{"compound": "a-(HfO2)0.788(Ta2O5)0.139(La2O3)0.073", "method": "r2SCAN+rVV10", "remark": "a learned potential made the glass", "gravimetric density [g cm⁻³]": 8.549, "modulus of elasticity [GPa]": 135.606, "mean number of nearest neighbours around a cation": 6.415, "average bond length [Å]": 2.137, "ΔEf [eV/atom]": -3.578}
{"compound": "trigonal Sc2Ir3Zn", "space_group": "P-3m1", "method": "r²SCAN", "color coordinate L*": 77, "CIELAB a*": 1, "yellowness (b*)": 9, "chroma in the CIE L*a*b* colour space": 9}
{"compound": "trigonal titanium(III) chloride (TiCl3)", "space_group": "P3_1", "method": "r2SCAN+U+rVV10", "mean Bader basin volume V_Bader of Ti [Å3]": 9.4, "mean Bader basin volume V_Bader of Cl [Å3]": 29.1}
{"compound": "monoclinic calcium metavanadate (CaV2O6)", "space_group": "C2/m", "method": "r²SCAN", "mean on-site interatomic force constant (IFC) for Ca [N/m]": 121, "mean on-site interatomic force constant (IFC) for V [N/m]": 687, "mean on-site interatomic force constant (IFC) for O [N/m]": 258}
{"compound": "rhombohedral Ba2SrAs2O8", "space_group": "R-3m", "method": "PBEsol", "formation energy from the elements [eV/atom]": -2.36}
{"compound": "orthorhombic K2AgVS4", "space_group": "Fddd", "system": "hole-type charge carriers", "method": "r2SCAN + SOC", "S (600 K, doping 1e+18 cm⁻³) [μV/K]": 692, "S (600 K, doping 1e+19 cm⁻³) [μV/K]": 494, "S (600 K, doping 1e+20 cm⁻³) [μV/K]": 299, "S (600 K, doping 1e+21 cm⁻³) [μV/K]": 130}
{"compound": "orthorhombic BaAu3In3", "space_group": "Pmmn", "method": "r²SCAN", "DOS at the Fermi level [per eV per atom]": 0.38}
{"compound": "LuTa7O19", "space_group": "P-6c2", "method": "r²SCAN", "elastic constant C11 [GPa]": 293, "elastic constant C12 [GPa]": 236, "elastic constant C13 [GPa]": 97.6, "elastic constant C33 [GPa]": 375, "elastic constant C44 [GPa]": 74.9}
{"compound": "tetragonal BiOBr(001)/trigonal MgBr2(0001) stack", "method": "r2SCAN+rVV10", "separation work [J/m2]": 0.178, "d_min (film–substrate) [Å]": 3.67, "interface dipole potential step ΔV [eV]": 0.0394}
{"compound": "orthorhombic ordered BaLaCuS2Te0.5Se0.5", "space_group": "Amm2", "method": "HSE06", "calculated band gap Eg [eV]": 1.78}
{"compound": "NaGdP2S6", "space_group": "P-1", "method": "r2SCAN shifted to the HSE06 gap", "n (λ = 589 nm, E at 47° to b)": 2.24, "refractive index at 589 nm for light polarized at 38° to a": 2.33, "589 nm refractive index for polarization 36° off the c-axis": 2.46}
{"compound": "D024 HfPd3", "space_group": "P6_3/mmc", "method": "HSE06 + SOC", "undoped electrical conductivity over relaxation time at 300 K [×10¹⁸ per Ω m s]": 180, "undoped electrical conductivity over relaxation time at 600 K [×10¹⁸ per Ω m s]": 180, "undoped electrical conductivity over relaxation time at 900 K [×10¹⁸ per Ω m s]": 180}
{"compound": "WMoTeSe2S", "space_group": "P3m1", "method": "r2SCAN+rVV10", "B0 [GPa]": 51}
{"compound": "SnSi9", "space_group": "R3m", "method": "PBEsol", "lowest q = 0 optical phonon frequency ν_opt (minus sign if imaginary) [cm⁻¹]": 53.83, "Tr(κL)/3 at 300 K [W/mK]": 36.53, "κph(300 K) perpendicular to the c axis [W/mK]": 48.28, "mean phonon thermal conductivity κph at 300 K, excluding phonon-isotope scattering [W/mK]": 39.09}
{"compound": "triclinic Mn2Zr5O12", "space_group": "P-1", "method": "r2SCAN+U", "calculated direct band gap [eV]": 3.02}
{"compound": "monoclinic C5H8ClN3", "space_group": "C2/m", "method": "r2SCAN+rVV10", "bulk/shear modulus ratio": 2.94, "speed of longitudinal sound waves [km s⁻¹]": 3.96, "transverse wave speed cT [km s⁻¹]": 1.91, "average sound velocity [km s⁻¹]": 2.15, "Debye temperature θD [K]": 303, "lower limit of lattice thermal conductivity [W/mK]": 0.97}
{"compound": "CdAs2", "space_group": "I4122", "system": "(411) surface", "method": "HSE06, as a correction to r2SCAN+rVV10", "surface HSE06-calculated ionization energy (IE) [eV]": 5.26, "depth of the HSE06 conduction band minimum below the vacuum level [eV]": 4.33}
{"compound": "triclinic C9H8BrNS", "space_group": "P-1", "method": "r2SCAN+D3(BJ)", "remark": "doubtful", "electron effective mass m* [m0]": 3.54}
{"compound": "orthorhombic BaBi2S4", "space_group": "Cmcm", "method": "r2SCAN+rVV10", "DOS effective mass md* of the conduction band [m0]": 0.37, "NC (300 K) [per cm³]": 5.7e+18, "splitting between the lowest and second-lowest conduction bands [eV]": 0.11, "effective mass of holes [m0]": 0.88, "hole density-of-states effective mass [m0]": 1.3, "effective DOS Nv (T = 300 K) [per cm³]": 3.7e+19}
{"compound": "cubic InFeIr2", "space_group": "Fm-3m", "method": "r²SCAN", "DOS near EF (about ±0.4 eV) [states/eV per atom]": 0.673, "spin polarisation in the vicinity of the Fermi level [%]": -52.09, "highest spin magnetic moment among all atomic sites [μ_B]": 3.388}
{"compound": "rhombohedral Ca3SeO6", "space_group": "R-3", "system": "hole-type charge carriers", "method": "HSE06 + SOC", "highest power factor normalised by the relaxation time at 300 K [×10¹⁰ W/(m K² s)]": 16, "highest power factor normalised by the relaxation time at 600 K [×10¹⁰ W/(m K² s)]": 23, "highest power factor normalised by the relaxation time at 900 K [×10¹⁰ W/(m K² s)]": 23}
{"compound": "MoNi2Si3", "space_group": "Pmc21", "method": "r²SCAN", "unscreened Drude plasma energy [eV]": 3.47, "minimum principal-axis bare plasma energy ħω_p,min [eV]": 1.65, "lowest volume plasmon energy Ep [eV]": 20.91, "solar energy absorption of an opaque layer [%]": 52, "luminous transmittance of a 10 nm thick film [%]": 26, "width of the hyperbolic frequency range [eV]": 0.33}
{"compound": "rhombohedral HgGaSSe", "space_group": "R3m", "method": "r2SCAN+D3(BJ)", "lowest q = 0 optical phonon frequency ν_opt (minus sign if imaginary) [cm⁻¹]": 10.70}
{"compound": "orthorhombic RhPTe", "space_group": "Pbca", "method": "r²SCAN", "Vzz(Rh) [×10²¹ V/m²]": -3.10, "EFG asymmetry parameter η at the Rh site": 0.70, "Vzz(P) [×10²¹ V/m²]": 8.12, "EFG asymmetry parameter η at the P site": 0.05, "Vzz(Te) [×10²¹ V/m²]": 21.7, "EFG asymmetry parameter η at the Te site": 0.37}